Simulation summary

Calculations on tetragonal Ba<sub>2</sub>Pt<sub>4</sub>InGe<sub>3</sub> (space group P-4m2, No. 115) with r2SCAN yield a colour CIELAB (L*) of 82, a colour CIELAB (a*) of -7, a colour CIELAB (b*) of 12 and a colour CIELAB (C*) of 14.

With r2SCAN, we obtain for tetragonal LaNiRhSnAs (space group P4/nmm, No. 129) a colour CIELAB (L*) of 72, a colour CIELAB (a*) of -1, a colour CIELAB (b*) of 3 and a colour CIELAB (C*) of 3.

Calculations on cubic CaLaPtAu (space group F-43m, No. 216) with r2SCAN yield a colour CIELAB (L*) of 72, a colour CIELAB (a*) of -4, a colour CIELAB (b*) of 6 and a colour CIELAB (C*) of 7.

Calculations on cubic Tb (space group Im-3m, No. 229) with r2SCAN yield a colour CIELAB (L*) of 74, a colour CIELAB (a*) of 1, a colour CIELAB (b*) of -3 and a colour CIELAB (C*) of 3.

Calculations on YMgB4 (space group Pbam) with r2SCAN yield a colour CIELAB (L*) of 67, a colour CIELAB (a*) of 1, a colour CIELAB (b*) of 4 and a colour CIELAB (C*) of 4.

With r2SCAN, we obtain for trigonal Cu<sub>2</sub>Al<sub>3</sub> (space group P-3m1, No. 164) a colour CIELAB (L*) of 81, a colour CIELAB (a*) of 1, a colour CIELAB (b*) of -2 and a colour CIELAB (C*) of 2.

With r2SCAN, we obtain for rhombohedral Cu<sub>4</sub>Ga<sub>3</sub> (space group R-3, No. 148) a colour CIELAB (L*) of 89, a colour CIELAB (a*) of 0.00, a colour CIELAB (b*) of 0.00 and a colour CIELAB (C*) of 0.00.

With r2SCAN, we obtain for rhombohedral La<sub>2</sub>YPt<sub>9</sub> (space group R-3m, No. 166) a colour CIELAB (L*) of 80, a colour CIELAB (a*) of 2, a colour CIELAB (b*) of 4 and a colour CIELAB (C*) of 4.

With r2SCAN, we obtain for orthorhombic AmPt (space group Cmcm, No. 63) a colour CIELAB (L*) of 74, a colour CIELAB (a*) of 0.00, a colour CIELAB (b*) of 0.00 and a colour CIELAB (C*) of 0.00.

With r2SCAN, we obtain for tetragonal Hf<sub>3</sub>Pt<sub>12</sub>Cu (space group P4/mmm, No. 123) a colour CIELAB (L*) of 81, a colour CIELAB (a*) of 1, a colour CIELAB (b*) of 1 and a colour CIELAB (C*) of 1.

Calculations on tetragonal Hf<sub>2</sub>CuAg<sub>3</sub> (space group P4mm, No. 99) with r2SCAN yield a colour CIELAB (L*) of 78, a colour CIELAB (a*) of 0.00, a colour CIELAB (b*) of 3 and a colour CIELAB (C*) of 3.

With r2SCAN, we obtain for orthorhombic YPd<sub>5</sub>Ga<sub>2</sub> (space group Immm, No. 71) a colour CIELAB (L*) of 82, a colour CIELAB (a*) of 0.00, a colour CIELAB (b*) of 0.00 and a colour CIELAB (C*) of 0.00.

With r2SCAN, we obtain for tetragonal Sc<sub>4</sub>In<sub>2</sub>O (space group I4/mmm, No. 139) a colour CIELAB (L*) of 73, a colour CIELAB (a*) of 4, a colour CIELAB (b*) of 2 and a colour CIELAB (C*) of 5.

Calculations on Ta4Nb3Rh (space group P4/mmm) with r2SCAN yield a colour CIELAB (L*) of 82, a colour CIELAB (a*) of 2, a colour CIELAB (b*) of 10 and a colour CIELAB (C*) of 10.

Calculations on tetragonal LaAu<sub>2</sub>Si<sub>2</sub> (space group I4/mmm, No. 139) with r2SCAN yield a colour CIELAB (L*) of 78, a colour CIELAB (a*) of -2, a colour CIELAB (b*) of 0.00 and a colour CIELAB (C*) of 2.

With r2SCAN, we obtain for YScNiCu (space group Amm2) a colour CIELAB (L*) of 78, a colour CIELAB (a*) of 1, a colour CIELAB (b*) of 5 and a colour CIELAB (C*) of 5.

Calculations on tetragonal Mg<sub>2</sub>Rh<sub>2</sub>AgZn<sub>5</sub> (space group P4/mbm, No. 127) with r2SCAN yield a colour CIELAB (L*) of 81, a colour CIELAB (a*) of 3, a colour CIELAB (b*) of 11 and a colour CIELAB (C*) of 11.

Calculations on Zr4C2PS (space group P-6m2) with r2SCAN yield a colour CIELAB (L*) of 69, a colour CIELAB (a*) of 8, a colour CIELAB (b*) of -4 and a colour CIELAB (C*) of 8.

Calculations on Mg4Ta3NbN8 (space group R-3m) with r2SCAN yield a colour CIELAB (L*) of 49, a colour CIELAB (a*) of 44, a colour CIELAB (b*) of -13 and a colour CIELAB (C*) of 46.

With r2SCAN, we obtain for tetragonal Ta<sub>5</sub>Zn (space group P4/mmm, No. 123) a colour CIELAB (L*) of 79, a colour CIELAB (a*) of 2, a colour CIELAB (b*) of 5 and a colour CIELAB (C*) of 5.

Calculations on cubic AlTa<sub>3</sub>N<sub>4</sub> (space group Pm-3m, No. 221) with r2SCAN yield a colour CIELAB (L*) of 97, a colour CIELAB (a*) of -1, a colour CIELAB (b*) of 4 and a colour CIELAB (C*) of 4.

Calculations on tetragonal ThNiAs (space group I4<sub>1</sub>md, No. 109) with r2SCAN yield a colour CIELAB (L*) of 74, a colour CIELAB (a*) of -4, a colour CIELAB (b*) of 6 and a colour CIELAB (C*) of 7.

With r2SCAN, we obtain for cubic RhPtP (space group F-43m, No. 216) a colour CIELAB (L*) of 78, a colour CIELAB (a*) of -7, a colour CIELAB (b*) of 14 and a colour CIELAB (C*) of 16.

With r2SCAN, we obtain for YPd5S (space group P4/mmm) a colour CIELAB (L*) of 76, a colour CIELAB (a*) of 2, a colour CIELAB (b*) of 5 and a colour CIELAB (C*) of 6.

Calculations on ScMgAgGa (space group F-43m) with r2SCAN yield a colour CIELAB (L*) of 74, a colour CIELAB (a*) of 4, a colour CIELAB (b*) of 1 and a colour CIELAB (C*) of 4.

With r2SCAN, we obtain for cubic TbRuGa<sub>3</sub> (space group Pm-3m, No. 221) a colour CIELAB (L*) of 78, a colour CIELAB (a*) of -2, a colour CIELAB (b*) of 3 and a colour CIELAB (C*) of 4.

With r2SCAN, we obtain for tetragonal CaPd<sub>4</sub>In<sub>3</sub> (space group P4/mmm, No. 123) a colour CIELAB (L*) of 76, a colour CIELAB (a*) of -1, a colour CIELAB (b*) of 6 and a colour CIELAB (C*) of 6.

With r2SCAN, we obtain for Ag3Au8In2 (space group Cmmm) a colour CIELAB (L*) of 90, a colour CIELAB (a*) of -2, a colour CIELAB (b*) of 10 and a colour CIELAB (C*) of 10.

Calculations on rhombohedral Au<sub>5</sub>Sn (space group R32, No. 155) with r2SCAN yield a colour CIELAB (L*) of 87, a colour CIELAB (a*) of 1, a colour CIELAB (b*) of 8 and a colour CIELAB (C*) of 9.

With r2SCAN, we obtain for cubic AgMn<sub>2</sub>S<sub>4</sub> (space group Fd-3m, No. 227) a colour CIELAB (L*) of 63, a colour CIELAB (a*) of -7, a colour CIELAB (b*) of -4 and a colour CIELAB (C*) of 8.

Calculations on tetragonal Sc<sub>3</sub>TiAl<sub>4</sub> (space group P4/mmm, No. 123) with r2SCAN yield a colour CIELAB (L*) of 81, a colour CIELAB (a*) of -1, a colour CIELAB (b*) of 4 and a colour CIELAB (C*) of 4.

With r2SCAN, we obtain for cubic LiLuCuAl (space group F-43m, No. 216) a colour CIELAB (L*) of 74, a colour CIELAB (a*) of 0.00, a colour CIELAB (b*) of 3 and a colour CIELAB (C*) of 3.